Calculations on Pd2CdIn2 (P-3m1, trigonal) with DFT-PBEsol yield a cell volume of 97.10 Å³ and a number of formula units Z of 1.

With HSE12s+SOC, we obtain for TaIr3Al2 (P4/mmm) a cell volume (Z = 1) of 83.82 Å³.

With DFT (r2SCAN), we obtain for TiPd2 (Immm, orthorhombic) a cell volume (Z = 2) of 91.08 Å³ and a volume per atom of 15.18 Å³.

Calculations on NaGe3P3 (Pmc21, orthorhombic) with DFT (r2SCAN) yield a cell volume of 318.8 Å³, a number of formula units Z of 2 and a volume per atom of 22.77 Å³.